DFT results

- AgCoF4 [Cmmm]: r2SCAN+U density 4.86 g/cm³
- TaAuZn$_{2}$ [P4mm]: DFT-r2SCAN resistivity times mean free path along worst axis 20.9 ×10⁻¹⁶ Ω m²
- Ca2NbMoO6 [C2/m]: r2SCAN+U hole mass (at 12° from the normal to the bc plane) 2.3 m_e, hole mass (along b) 5.8 m_e, hole mass (at 12° from c) 6.3 m_e
- Cu$_{2}$CdTiS$_{2}$Se$_{2}$ [Fmm2]: DFT-PBEsol lowest optical phonon at the zone centre (negative if imaginary) 49.41 cm⁻¹
- Ag$_{3}$SiSe$_{4}$ [I$\bar{4}$2m]: r2SCAN+rVV10 nearest neighbours (Si–Se) 2.28 Å, nearest neighbours (Ag–Se) 2.60 Å
- CuAlSTe [Cc]: GW (G₀W₀@r2SCAN) calculated band gap 2.19 eV
- Y$_{2}$BiAs [P6$_{3}$/mmc]: r2SCAN+rVV10 band centre from the Fermi level (filled shells, As 4s) -10.86 eV, electrons per atom (filled shells, As 4p) 4.0, band centre from the Fermi level (filled shells, As 4p) -2.83 eV
- Ca2NH [Fd-3m]: DFT-r2SCAN field gradient Vzz (Ca) 2.85 ×10²¹ V/m², field gradient's asymmetry (Ca) 0.00, quadrupole coupling size (Ca) 2.81 MHz, highest NQR line (Ca) 0.603 MHz, field gradient Vzz (N) -1.11 ×10²¹ V/m², field gradient's asymmetry (N) 0.00
- TlIn$_{2}$PaSe$_{4}$ [P2/m]: r2SCAN+rVV10 mean Bader charge (Tl) 0.50 e, mean Bader charge (In) 0.76 e, mean Bader charge (Pa) 2.03 e, mean Bader charge (Se) -1.01 e
- PtWO$_{4}$ [Cmmm]: DFT-HSE06 magnetic moment 0.00 μB per atom
- WRu$_{5}$Si$_{4}$ [P4/mmm]: DFT-r2SCAN states at the Fermi level per eV per atom of its element (W 5d) 0.61, states at the Fermi level per eV per atom of its element (Ru 4d) 0.23, states at the Fermi level per eV per atom of its element (Si 3p) 0.065
- Zr4InC2Sb [P-6m2], 121Sb Mössbauer spectrum: DFT-r2SCAN isomer shift against InSb (Sb) 0.05 mm/s, quadrupole coupling (Sb) 10.24 mm/s, field gradient Vzz (Sb) -23.4 ×10²¹ V/m², field gradient's asymmetry (Sb) 0.00
- ordered Ga$_{0.5}$Al$_{0.5}$As [P3m1]: DFT (LDA) electron effective mass 0.07 electron masses
- rhombohedral Cr2Se3 [R-3]: DFT-r2SCAN magnetic moment 1.20 μB per atom
- RbLuZnSe3 [Cmcm]: DFT-r2SCAN bulk modulus 28 GPa
- Ti2ZrMoSe8 [C2/m], sheet, 1 layer: PBEsol+DMFT largest lasting moment of a d shell in the paramagnet 1.336 μB, largest instantaneous moment of a d shell 2.159 μB
- TbMnSi [P4/nmm]: DFT-r2SCAN interband ε2 (3 eV) 11, interband ε2 (5 eV) 9.0
- Y9In3N2 [P-3m1], (0001) surface, ending in Y3In over N, Y3In and N: DFT-r2SCAN tensile surface stress averaged over directions 1.2 N/m
- SbO(AsO$_{4}$) [P2$_{1}$/c]: r2SCAN+rVV10 formation energy -1.42 eV per atom
- Rb$_{2}$Hg$_{2}$PdBr$_{8}$ [C2/m], conduction-band electrons: HSE06 with spin–orbit coupling Seebeck coefficient at 900 K (doping 1e+18 per cm³) -720 μV/K, Seebeck coefficient at 900 K (doping 1e+19 per cm³) -521 μV/K, Seebeck coefficient at 900 K (doping 1e+20 per cm³) -322 μV/K, Seebeck coefficient at 900 K (doping 1e+21 per cm³) -114 μV/K
- Ba2CoNpO6 [Fm-3m]: DFT-HSE06 calculated least direct gap 3.33 eV
- TcP$_{3}$(100)/ZnO(10$\bar{1}$0): r2SCAN+rVV10 with HSE06 band edges valence offset (film less substrate) 2.02 eV, conduction offset (film less substrate) 0.45 eV
- NbCoZn [P$\bar{6}$2m]: DFT-r2SCAN permittivity at 633 nm (ε1) 4.4, permittivity at 633 nm (ε2) 35
- TlAgPuBr6 [P-31c]: r2SCAN+rVV10 shifted to the HSE06 gap refractive index at long wavelengths 2.16, electronic permittivity 4.66, refractive index at 589 nm 2.10, birefringence at long wavelengths 0.051, birefringence at 589 nm 0.059, onset of direct absorption at 1 per μm 1.16 eV